First-principles data

| Compound | Symmetry | Theory | Result | lab value |
|---|---|---|---|---|
| tetragonal Ag2 Cd1 O4 | I41/amd | r2SCAN, harmonic | S_vib(298 K, r2SCAN) 170.8 J/(mol K); largest vibrational wavenumber at the Brillouin-zone centre (r2SCAN, LO shift omitted) 606 cm^-1; largest imaginary phonon frequency (r2SCAN, given as negative, 0 if none) 0 cm^-1; softest optical mode frequency at the Γ point (r2SCAN, negative for an unstable mode) 38 cm^-1; average phonon frequency (r2SCAN) 311 cm^-1; ZPVE (r²SCAN) 57.8 meV per atom | - |
| GdFeB4 | Pbam | r2SCAN, harmonic | S_vib(298 K, r2SCAN) 84.6 J/(mol K); largest vibrational wavenumber at the Brillouin-zone centre (r2SCAN, LO shift omitted) 917 cm^-1; largest imaginary phonon frequency (r2SCAN, given as negative, 0 if none) 0 cm^-1; softest optical mode frequency at the Γ point (r2SCAN, negative for an unstable mode) 112 cm^-1; average phonon frequency (r2SCAN) 468 cm^-1; ZPVE (r²SCAN) 87.0 meV per atom | - |
| hexagonal WC | - | r2SCAN, harmonic | S_vib(298 K, r2SCAN) 31.8 J/(mol K); largest vibrational wavenumber at the Brillouin-zone centre (r2SCAN, LO shift omitted) 620 cm^-1; largest imaginary phonon frequency (r2SCAN, given as negative, 0 if none) 0 cm^-1; softest optical mode frequency at the Γ point (r2SCAN, negative for an unstable mode) 569 cm^-1; average phonon frequency (r2SCAN) 425 cm^-1; ZPVE (r²SCAN) 79.0 meV per atom | standard entropy = 7.74 cal/(mol K) (298 K) |
| tetragonal Ga1 O4 Pt1 | I41md | r2SCAN, harmonic | S_vib(298 K, r2SCAN) 99.6 J/(mol K); largest vibrational wavenumber at the Brillouin-zone centre (r2SCAN, LO shift omitted) 752 cm^-1; largest imaginary phonon frequency (r2SCAN, given as negative, 0 if none) 0 cm^-1; softest optical mode frequency at the Γ point (r2SCAN, negative for an unstable mode) 118 cm^-1; average phonon frequency (r2SCAN) 405 cm^-1; ZPVE (r²SCAN) 75.4 meV per atom | - |
| tetragonal Ca1 Ge2 Rh4 | P42/mnm | r2SCAN, harmonic | S_vib(298 K, r2SCAN) 224.7 J/(mol K); largest vibrational wavenumber at the Brillouin-zone centre (r2SCAN, LO shift omitted) 264 cm^-1; largest imaginary phonon frequency (r2SCAN, given as negative, 0 if none) 0 cm^-1; softest optical mode frequency at the Γ point (r2SCAN, negative for an unstable mode) 99 cm^-1; average phonon frequency (r2SCAN) 171 cm^-1; ZPVE (r²SCAN) 31.8 meV per atom | - |
| rhombohedral Gd1 Li1 Te2 | R-3m | harmonic phonons (r2SCAN, with PBEsol's Born charges) | S_vib(298 K, r2SCAN) 174.8 J/(mol K); constant-volume heat capacity at 298 K (r2SCAN, harmonic approximation) 97.2 J/(mol K); largest vibrational wavenumber at the Brillouin-zone centre (r2SCAN, LO shift omitted) 201 cm^-1; largest imaginary phonon frequency (r2SCAN, given as negative, 0 if none) 0 cm^-1; softest optical mode frequency at the Γ point (r2SCAN, negative for an unstable mode) 91 cm^-1; average phonon frequency (r2SCAN) 108 cm^-1 | - |
| ScGaN2 | Pna21 | r2SCAN, harmonic | S_vib(298 K, r2SCAN) 68.0 J/(mol K); largest vibrational wavenumber at the Brillouin-zone centre (r2SCAN, LO shift omitted) 676 cm^-1; largest imaginary phonon frequency (r2SCAN, given as negative, 0 if none) 0 cm^-1; softest optical mode frequency at the Γ point (r2SCAN, negative for an unstable mode) 131 cm^-1; average phonon frequency (r2SCAN) 392 cm^-1; ZPVE (r²SCAN) 72.9 meV per atom | - |
| monoclinic Cu1 Ge1 Ru5 V3 | Cm | r2SCAN, harmonic | S_vib(298 K, r2SCAN) 285 J/(mol K); largest vibrational wavenumber at the Brillouin-zone centre (r2SCAN, LO shift omitted) 292 cm^-1; largest imaginary phonon frequency (r2SCAN, given as negative, 0 if none) 0 cm^-1; softest optical mode frequency at the Γ point (r2SCAN, negative for an unstable mode) 127 cm^-1; average phonon frequency (r2SCAN) 196 cm^-1; ZPVE (r²SCAN) 36.5 meV per atom | - |
| Ti4AlC3 | P63/mmc | r2SCAN, harmonic | S_vib(298 K, r2SCAN) 120.8 J/(mol K); largest vibrational wavenumber at the Brillouin-zone centre (r2SCAN, LO shift omitted) 700 cm^-1; largest imaginary phonon frequency (r2SCAN, given as negative, 0 if none) 0 cm^-1; softest optical mode frequency at the Γ point (r2SCAN, negative for an unstable mode) 65 cm^-1; average phonon frequency (r2SCAN) 403 cm^-1; ZPVE (r²SCAN) 75.0 meV per atom | - |
| rhombohedral C1 N4 Ti5 | R-3m | r2SCAN, harmonic | S_vib(298 K, r2SCAN) 146 J/(mol K); largest vibrational wavenumber at the Brillouin-zone centre (r2SCAN, LO shift omitted) 676 cm^-1; largest imaginary phonon frequency (r2SCAN, given as negative, 0 if none) 0 cm^-1; softest optical mode frequency at the Γ point (r2SCAN, negative for an unstable mode) 146 cm^-1; average phonon frequency (r2SCAN) 404 cm^-1; ZPVE (r²SCAN) 75.2 meV per atom | - |
| tetragonal Au4 Cd1 | I4/m | r2SCAN, harmonic | S_vib(298 K, r2SCAN) 255.5 J/(mol K); largest vibrational wavenumber at the Brillouin-zone centre (r2SCAN, LO shift omitted) 129 cm^-1; largest imaginary phonon frequency (r2SCAN, given as negative, 0 if none) 0 cm^-1; softest optical mode frequency at the Γ point (r2SCAN, negative for an unstable mode) 60 cm^-1; average phonon frequency (r2SCAN) 81 cm^-1; ZPVE (r²SCAN) 15.0 meV per atom | - |
| orthorhombic B3 Ta1 V1 | Cmcm | r2SCAN, harmonic | S_vib(298 K, r2SCAN) 68.0 J/(mol K); largest vibrational wavenumber at the Brillouin-zone centre (r2SCAN, LO shift omitted) 846 cm^-1; largest imaginary phonon frequency (r2SCAN, given as negative, 0 if none) 0 cm^-1; softest optical mode frequency at the Γ point (r2SCAN, negative for an unstable mode) 134 cm^-1; average phonon frequency (r2SCAN) 470 cm^-1; ZPVE (r²SCAN) 87.5 meV per atom | - |
| orthorhombic Ag3 Na1 O2 | Ibam | r2SCAN, harmonic | S_vib(298 K, r2SCAN) 198.0 J/(mol K); largest vibrational wavenumber at the Brillouin-zone centre (r2SCAN, LO shift omitted) 502 cm^-1; largest imaginary phonon frequency (r2SCAN, given as negative, 0 if none) 0 cm^-1; softest optical mode frequency at the Γ point (r2SCAN, negative for an unstable mode) 23 cm^-1; average phonon frequency (r2SCAN) 223 cm^-1; ZPVE (r²SCAN) 41.4 meV per atom | - |
| Zn3InAlO6 | R3m | r2SCAN, harmonic | S_vib(298 K, r2SCAN) 208 J/(mol K); largest vibrational wavenumber at the Brillouin-zone centre (r2SCAN, LO shift omitted) 697 cm^-1; largest imaginary phonon frequency (r2SCAN, given as negative, 0 if none) 0 cm^-1; softest optical mode frequency at the Γ point (r2SCAN, negative for an unstable mode) 55 cm^-1; average phonon frequency (r2SCAN) 358 cm^-1; ZPVE (r²SCAN) 66.7 meV per atom | - |
| TiRu7O16 | Immm | r2SCAN, harmonic | S_vib(298 K, r2SCAN) 386 J/(mol K); largest vibrational wavenumber at the Brillouin-zone centre (r2SCAN, LO shift omitted) 729 cm^-1; largest imaginary phonon frequency (r2SCAN, given as negative, 0 if none) 0 cm^-1; softest optical mode frequency at the Γ point (r2SCAN, negative for an unstable mode) 88 cm^-1; average phonon frequency (r2SCAN) 392 cm^-1; ZPVE (r²SCAN) 72.9 meV per atom | - |
| hexagonal H2 Ni1 Pb1 Pr1 | P63/mmc | r2SCAN, harmonic | S_vib(298 K, r2SCAN) 132.0 J/(mol K); largest vibrational wavenumber at the Brillouin-zone centre (r2SCAN, LO shift omitted) 1526 cm^-1; largest imaginary phonon frequency (r2SCAN, given as negative, 0 if none) 0 cm^-1; softest optical mode frequency at the Γ point (r2SCAN, negative for an unstable mode) 70 cm^-1; average phonon frequency (r2SCAN) 436 cm^-1; ZPVE (r²SCAN) 81.1 meV per atom | - |
| Ba2LaAuO4(O2) | Pc | r2SCAN, harmonic | S_vib(298 K, r2SCAN) 283 J/(mol K); largest vibrational wavenumber at the Brillouin-zone centre (r2SCAN, LO shift omitted) 956 cm^-1; largest imaginary phonon frequency (r2SCAN, given as negative, 0 if none) 0 cm^-1; softest optical mode frequency at the Γ point (r2SCAN, negative for an unstable mode) 39 cm^-1; average phonon frequency (r2SCAN) 266 cm^-1; ZPVE (r²SCAN) 49.5 meV per atom | - |
| LiSc4Ge4 | Pnma | r2SCAN, harmonic | S_vib(298 K, r2SCAN) 267.3 J/(mol K); largest vibrational wavenumber at the Brillouin-zone centre (r2SCAN, LO shift omitted) 432 cm^-1; largest imaginary phonon frequency (r2SCAN, given as negative, 0 if none) 0 cm^-1; softest optical mode frequency at the Γ point (r2SCAN, negative for an unstable mode) 74 cm^-1; average phonon frequency (r2SCAN) 195 cm^-1; ZPVE (r²SCAN) 36.2 meV per atom | - |
| orthorhombic Ge6 La2 Zn3 | Cmcm | r2SCAN, harmonic | S_vib(298 K, r2SCAN) 409 J/(mol K); largest vibrational wavenumber at the Brillouin-zone centre (r2SCAN, LO shift omitted) 246 cm^-1; largest imaginary phonon frequency (r2SCAN, given as negative, 0 if none) 0 cm^-1; softest optical mode frequency at the Γ point (r2SCAN, negative for an unstable mode) 60 cm^-1; average phonon frequency (r2SCAN) 140 cm^-1; ZPVE (r²SCAN) 26.0 meV per atom | - |
| cubic F6 Na1 Sc1 Tl2 | Fm-3m | r2SCAN, harmonic | S_vib(298 K, r2SCAN) 363 J/(mol K); largest vibrational wavenumber at the Brillouin-zone centre (r2SCAN, LO shift omitted) 510 cm^-1; largest imaginary phonon frequency (r2SCAN, given as negative, 0 if none) 0 cm^-1; softest optical mode frequency at the Γ point (r2SCAN, negative for an unstable mode) 41 cm^-1; average phonon frequency (r2SCAN) 196 cm^-1; ZPVE (r²SCAN) 36.5 meV per atom | - |
| MgCrB4 | Pbam | r2SCAN, harmonic | S_vib(298 K, r2SCAN) 69.0 J/(mol K); largest vibrational wavenumber at the Brillouin-zone centre (r2SCAN, LO shift omitted) 1006 cm^-1; largest imaginary phonon frequency (r2SCAN, given as negative, 0 if none) 0 cm^-1; softest optical mode frequency at the Γ point (r2SCAN, negative for an unstable mode) 142 cm^-1; average phonon frequency (r2SCAN) 516 cm^-1; ZPVE (r²SCAN) 95.9 meV per atom | - |
| orthorhombic B4 Cr3 | Immm | r2SCAN, harmonic | S_vib(298 K, r2SCAN) 89.6 J/(mol K); largest vibrational wavenumber at the Brillouin-zone centre (r2SCAN, LO shift omitted) 928 cm^-1; largest imaginary phonon frequency (r2SCAN, given as negative, 0 if none) 0 cm^-1; softest optical mode frequency at the Γ point (r2SCAN, negative for an unstable mode) 223 cm^-1; average phonon frequency (r2SCAN) 477 cm^-1; ZPVE (r²SCAN) 88.7 meV per atom | standard entropy = 91.8 J/(mol K) (orthorhombic, 298 K) |
| tetragonal Al4 Co1 Cu3 | P4/mmm | r2SCAN, harmonic | S_vib(298 K, r2SCAN) 217.6 J/(mol K); largest vibrational wavenumber at the Brillouin-zone centre (r2SCAN, LO shift omitted) 393 cm^-1; largest imaginary phonon frequency (r2SCAN, given as negative, 0 if none) 0 cm^-1; softest optical mode frequency at the Γ point (r2SCAN, negative for an unstable mode) 105 cm^-1; average phonon frequency (r2SCAN) 223 cm^-1; ZPVE (r²SCAN) 41.5 meV per atom | - |
| tetragonal Ga1 In1 Te4 Zn1 | I-4 | r2SCAN, harmonic | S_vib(298 K, r2SCAN) 302.4 J/(mol K); largest vibrational wavenumber at the Brillouin-zone centre (r2SCAN, LO shift omitted) 208 cm^-1; largest imaginary phonon frequency (r2SCAN, given as negative, 0 if none) 0 cm^-1; softest optical mode frequency at the Γ point (r2SCAN, negative for an unstable mode) 56 cm^-1; average phonon frequency (r2SCAN) 118 cm^-1; ZPVE (r²SCAN) 21.9 meV per atom | - |